DFT results

| Crystal | Symmetry | Case | Theory | Remark | Result |
|---|---|---|---|---|---|
| LaPdCd | No. 189 | - | r²SCAN, from the optical spectrum | - | conduction-electron plasma energy 3.35 eV |
| YNi<sub>3</sub>P<sub>2</sub> | No. 12 | - | DFT (r2SCAN) | - | ε<sub>2</sub> at 3 eV excluding the intraband (Drude) term 11; ε<sub>2</sub> at 5 eV excluding the intraband (Drude) term 8.1 |
| Ga<sub>8</sub>Se<sub>5</sub>S<sub>3</sub> | No. 156 | at a pressure of 1 GPa | HSE06+D3 | - | dilatation ΔV/V -4.358 % |
| olivine magnesium orthosilicate | - | Na<sub>Mg</sub> defect | the study of a defect (r²SCAN, along one configuration coordinate) | - | full width at half height of the defect luminescence band at 300 K 0.78 eV; defect electron-phonon coupling strength (Huang-Rhys S) 16.6 |
| BaLa2Si6 | P6/mmm | - | DFT (r2SCAN) | - | electron occupation of the 5p subshell per barium atom 5.9; DOS-weighted average of E − E<sub>F</sub> over occupied Ba 5p states -13.36 eV; electron occupation of the 5d subshell per lanthanum atom 2.3; DOS-weighted average of E − E<sub>F</sub> over occupied La 5d states -2.41 eV; electron occupation of the 4f subshell per lanthanum atom 0.2; DOS-weighted average of E − E<sub>F</sub> over occupied La 4f states -1.24 eV |
| UTeBr<sub>3</sub> | No. 13 | - | r²SCAN+rVV10 | - | ΔE<sub>hull</sub> 118 meV atom⁻¹; E<sub>coh</sub> per atom 3.89 eV atom⁻¹; crystallographic density D<sub>x</sub> 5.69 g/cm³; formation enthalpy with spin-orbit coupling -1.298 eV atom⁻¹ |
| Mg<sub>3</sub>ZnO<sub>4</sub> | No. 123 | Vac<sub>O</sub> defect, Wyckoff position 1d (0.5, 0.5, 0.5), growth conditions most favorable for the defect | r²SCAN with HSE06 band edges | - | ΔH<sub>f</sub> (E<sub>F</sub> = E<sub>VBM</sub> + E<sub>g</sub>/2) 1.81 eV |
| RuAl<sub>2</sub>B<sub>2</sub> | No. 127 | - | optB86b-vdW | - | formation energy from the elements -0.31 eV atom⁻¹ |
| C11H11NO6 | P-1 | - | r²SCAN+rVV10 | - | volume per atom 9.1 A^3/atom |
| Sr3CrN3 | P63/m | (10-10) surface, ending in Sr over N and Sr | DFT (r2SCAN) | - | work function Φ 2.61 eV |
| LaZr<sub>2</sub>Co<sub>9</sub> | No. 166 | - | DFT (r2SCAN) | - | ρλ product along the least favorable axis 18.9 ×10⁻¹⁶ Ω m²; degree of transport spin polarisation 48 % |
| YCuS<sub>2</sub> | No. 156 | - | DFT (r2SCAN) | - | formation energy from the elements -1.60 eV atom⁻¹ |
| La<sub>3</sub>Ga<sub>2</sub>Ge<sub>4</sub> | No. 12 | - | DFT (r2SCAN) | - | mean Bader effective charge Q<sub>B</sub> of La 1.43 e; mean Bader effective charge Q<sub>B</sub> of Ga -0.42 e; mean Bader effective charge Q<sub>B</sub> of Ge -0.86 e |
| Nd<sub>4</sub>Si<sub>2</sub>O<sub>7</sub>Se<sub>3</sub> | No. 141 | - | DFT (r2SCAN) | - | volume per atom 16.6 A^3/atom |
| Y<sub>2</sub>Pd<sub>2</sub>Cu<sub>3</sub>(100) surface | No. 12 | 8.9 Å thick layer | DFT (LDA) | - | work function Φ 3.18 eV |
| KSrMnI5 | C2/c | - | r²SCAN+U+rVV10 | - | Mn spin moment magnitude (with SOC) 4.52 μB |
| A15 Nb<sub>3</sub>Te(111) surface | - | terminated by half a plane of Te, with 3 Nb beneath | DFT (r2SCAN) | - | outward relaxation of surface Te atoms relative to the slab center -0.01 angstrom |
| La<sub>2</sub>Zn<sub>6</sub>Ge<sub>3</sub> | No. 189 | - | r²SCAN + SOC | The undoped crystal's own electrons and holes change the coefficient by 10 μV/K or more up to 10²⁰ per cm³ at 300 K, up to 10²⁰ at 600 K and up to 10²¹ at 900 K, and the second set's often at heavier doping and lower temperature too. Those values, of which some even have their sign reversed, hang on the overlap, and on giving electrons and holes the same relaxation time. r2SCAN can close a real gap. HSE06 gives these bands no gap | intrinsic Seebeck coefficient at 300 K with DOS scattering 11 uV/K; intrinsic Seebeck coefficient at 600 K with DOS scattering 12 uV/K; intrinsic Seebeck coefficient at 900 K with DOS scattering 11 uV/K |
| MnRhTe | - | (110) surface slab, ≈11-Å-thick layer with the outermost Mn substituted by Ni, indices in the ordered crystal's lattice basis | DFT (PBEsol) | - | calculated band gap 0.00 eV |
| Ta<sub>6</sub>CrMn<sub>5</sub> | No. 65 | - | DFT (r2SCAN) | - | volume dependence of the magnetic moment, ∂ln m/∂ln V 16.6; inverse volume compressibility 247 GPa |
| Sr<sub>3</sub>TiSn<sub>2</sub>O<sub>9</sub> | No. 164 | - | AM05 | - | calculated band gap 2.98 eV |
| Na3PbIn3O8 | R-3m | - | DFT (r2SCAN) | - | calculated spin-orbit-corrected direct band-gap energy 2.15 eV |
| AuPS<sub>2</sub> | No. 8 | +2.4% axial strain in the [001] direction | PBEsol+D3(BJ) | - | volume per atom 20.1 A^3/atom |
| Fr<sub>3</sub>Sb | No. 225 | - | r²SCAN+rVV10 | - | minimum Fr–Fr interatomic distance 4.03 angstrom; nearest-neighbour Fr–Sb distance 4.03 angstrom |
| SbAsSe<sub>3</sub> | No. 62 | - | r²SCAN+rVV10 | - | formation energy from the elements -0.20 eV atom⁻¹ |
| niobium arsenide (NbAs) | No. 109 | titanium dissolved at low concentration | DFT (r2SCAN) | it replaces Nb; with a chemical potential of -1.35 eV for the replaced atom | solution enthalpy referenced to the pure solute element -1.59 eV |
| Ba3Hf2TiO9 | P-3m1 | - | DFT (r2SCAN) | - | elastic constant C<sub>11</sub> 320 GPa; elastic constant C<sub>12</sub> 99.9 GPa; elastic constant C<sub>13</sub> 101 GPa; elastic constant C<sub>33</sub> 317 GPa; elastic constant C<sub>44</sub> 112 GPa; elastic constant C<sub>14</sub> -3.1 GPa |
| BaBePH | P3m1 | (11-20) surface, 13.9 Å film | rVV10+SOC | - | surface IP 3.79 eV |
| La<sub>5</sub>ZnGe<sub>2</sub> | No. 140 | - | DFT (r2SCAN) | - | Drude plasma frequency 1.56 eV; root-mean-square Fermi velocity 1.96 ×10⁵ m/s; ρ<sub>0</sub> × λ 43.9 ×10⁻¹⁶ Ω m²; minimum plasma frequency 1.47 eV; largest principal value of ω<sub>p</sub> 1.72 eV; best-axis ρλ 40.7 ×10⁻¹⁶ Ω m² |
| valentinite-type Sb<sub>2</sub>O<sub>3</sub>(100)–Ir(111) interface | - | - | r²SCAN+rVV10 with HSE06 band edges | - | Schottky barrier Φ<sub>n</sub> 1.44 eV |
| Ga<sub>6</sub>Al | No. 123 | - | DFT (r2SCAN) | - | CIELAB lightness L* 96; CIELAB a* 0.00; CIELAB b* (+ yellow, − blue) 0.00; chroma (C*<sub>ab</sub>) 0.00 |
| Sr<sub>3</sub>SnI<sub>2</sub> | No. 70 | - | r²SCAN+rVV10 | - | bulk modulus K 21 GPa |